Computed values

compound & symmetry & theory & remark & result \\
\hline
Cd2SnO4 & Pbam & r2SCAN with spin–orbit coupling & The undoped crystal's own electrons and holes change the coefficient by 10 μV/K or more up to 10¹⁸ per cm³ at 900 K, and the second set's often at heavier doping and lower temperature too. Those values hang on the gap, and on giving electrons and holes the same relaxation time. r2SCAN usually makes a gap too narrow. HSE06 gives these bands a gap of 2.05 eV & n$_i$ at 900 K 1.2e+17 per cm³ \\
BiCuSnS$_4$ & Imma & r2SCAN with spin–orbit coupling & The undoped crystal's own electrons and holes change the coefficient by 10 μV/K or more up to 10²⁰ per cm³ at 300 K, up to 10²⁰ at 600 K and up to 10²¹ at 900 K, and the second set's often at heavier doping and lower temperature too. Those values, of which some even have their sign reversed, hang on the overlap, and on giving electrons and holes the same relaxation time. r2SCAN can close a real gap. HSE06 gives these bands a gap of 0.29 eV & n$_i$ at 300 K 2.4e+19 per cm³; n$_i$ at 600 K 6.8e+19 per cm³; n$_i$ at 900 K 1.4e+20 per cm³ \\
BiInAl$_2$S$_6$ & C2/c & r2SCAN with spin–orbit coupling & - & n$_i$ at 900 K 5.7e+15 per cm³ \\
Ag$_2$HgGeTe$_2$Se$_2$ & Fmm2 & r2SCAN with spin–orbit coupling & The undoped crystal's own electrons and holes change the coefficient by 10 μV/K or more up to 10¹⁹ per cm³ at 300 K, up to 10²⁰ at 600 K and up to 10²⁰ at 900 K, and the second set's often at heavier doping and lower temperature too. Those values, of which some even have their sign reversed, hang on the overlap, and on giving electrons and holes the same relaxation time. r2SCAN can close a real gap. HSE06 gives these bands a gap of 0.20 eV & n$_i$ at 300 K 3.2e+18 per cm³; n$_i$ at 600 K 1.5e+19 per cm³; n$_i$ at 900 K 4e+19 per cm³ \\
AgIn$_5$Se$_4$S$_4$ & P$\bar{4}$2m & r2SCAN with spin–orbit coupling & The undoped crystal's own electrons and holes change the coefficient by 10 μV/K or more up to 10¹⁸ per cm³ at 600 K and up to 10¹⁹ at 900 K, and the second set's often at heavier doping and lower temperature too. Those values, of which some even have their sign reversed, hang on the gap, and on giving electrons and holes the same relaxation time. r2SCAN usually makes a gap too narrow. HSE06 gives these bands a gap of 1.21 eV & n$_i$ at 600 K 7.9e+16 per cm³; n$_i$ at 900 K 1.2e+18 per cm³ \\
BaNbO3 & P63/mmc & r2SCAN with spin–orbit coupling & The undoped crystal's own electrons and holes change the coefficient by 10 μV/K or more up to 10¹⁹ per cm³ at 300 K, up to 10²⁰ at 600 K and up to 10²⁰ at 900 K, and the second set's often at heavier doping and lower temperature too. Those values hang on the gap, and on giving electrons and holes the same relaxation time. r2SCAN usually makes a gap too narrow. HSE06 gives these bands a gap of 0.84 eV & n$_i$ at 300 K 8.3e+18 per cm³; n$_i$ at 600 K 5.6e+19 per cm³; n$_i$ at 900 K 1.5e+20 per cm³ \\
Ba$_5$Bi$_2$O$_2$ & P4/mmm & HSE06 with spin–orbit coupling & - & n$_i$ at 300 K 9.3e+16 per cm³; n$_i$ at 600 K 1.5e+18 per cm³; n$_i$ at 900 K 5.7e+18 per cm³ \\
BiCuW$_2$O$_8$ & P$\bar{1}$ & HSE06 with spin–orbit coupling & - & n$_i$ at 900 K 7.4e+15 per cm³ \\
Cu2HgSnSe2S2 & C2 & r2SCAN with spin–orbit coupling & The undoped crystal's own electrons and holes change the coefficient by 10 μV/K or more up to 10¹⁹ per cm³ at 300 K, up to 10²⁰ at 600 K and up to 10²⁰ at 900 K, and the second set's often at heavier doping and lower temperature too. Those values, of which some even have their sign reversed, hang on the gap, and on giving electrons and holes the same relaxation time. r2SCAN can close a real gap. HSE06 gives these bands a gap of 0.49 eV & n$_i$ at 300 K 2.6e+18 per cm³; n$_i$ at 600 K 1e+19 per cm³; n$_i$ at 900 K 2.7e+19 per cm³ \\
ZnIn$_2$Te$_4$ (zinc indium telluride) & P$\bar{4}$2m & HSE06 with spin–orbit coupling & - & n$_i$ at 600 K 1.5e+14 per cm³; n$_i$ at 900 K 1.9e+16 per cm³ \\
YMgCuP$_2$ & P3m1 & HSE06 with spin–orbit coupling & - & n$_i$ at 600 K 3.7e+16 per cm³; n$_i$ at 900 K 8.8e+17 per cm³ \\
Tl2CdGeTe4 & I-42m & r2SCAN with spin–orbit coupling & The undoped crystal's own electrons and holes change the coefficient by 10 μV/K or more up to 10¹⁹ per cm³ at 600 K and up to 10¹⁹ at 900 K, and the second set's often at heavier doping and lower temperature too. Those values, of which some even have their sign reversed, hang on the gap, and on giving electrons and holes the same relaxation time. r2SCAN usually makes a gap too narrow. HSE06 gives these bands a gap of 0.59 eV & n$_i$ at 300 K 5.7e+15 per cm³; n$_i$ at 600 K 9.8e+17 per cm³; n$_i$ at 900 K 7.8e+18 per cm³ \\